r²SCAN predicts that rhombohedral Li2AgBiF6 (R3) has a calculated min. direct gap of 4.06 eV and a bandgap calculated with spin–orbit coupling (SOC) of 3.35 eV.
r2SCANh gives orthorhombic ScAsS (Pnma) a calculated min. direct gap of 0.83 eV, a bandgap calculated with spin–orbit coupling (SOC) of 0.55 eV, a ρ of 4.27 g/cm³ and a ΔE vs. competing phases of 121 meV/atom.
GW (G0W0 from r2SCAN) gives YBi(BO3)2 (R-3) a calculated min. direct gap of 6.06 eV, a renormalisation factor Z at the valence-band maximum of 0.79, a quasiparticle weight at the conduction band minimum of 0.84, a bandgap calculated with spin–orbit coupling (SOC) of 5.11 eV and a calculated direct band gap with SOC of 5.24 eV.
r2SCAN+rVV10 predicts that triclinic C22H18Cu4I4N4S2 (P-1) has a calculated min. direct gap of 1.30 eV and a bandgap calculated with spin–orbit coupling (SOC) of 1.18 eV.
HSE predicts that K3Y2ScSe6 (C2/m) has a calculated min. direct gap of 3.18 eV, a bandgap calculated with spin–orbit coupling (SOC) of 2.45 eV and a calculated direct band gap with SOC of 3.14 eV.
HSE gives tetragonal CsRbSr2Bi2 (P4mm) a calculated min. direct gap of 1.34 eV, a bandgap calculated with spin–orbit coupling (SOC) of 0.90 eV and a calculated direct band gap with SOC of 0.90 eV.
r2SCAN+rVV10 gives triclinic Mg3O2(SeO3) (P-1) a calculated min. direct gap of 3.74 eV.
HSE gives orthorhombic GdMnFeO5 (Pbam) a calculated min. direct gap of 3.07 eV and a bandgap calculated with spin–orbit coupling (SOC) of 2.38 eV.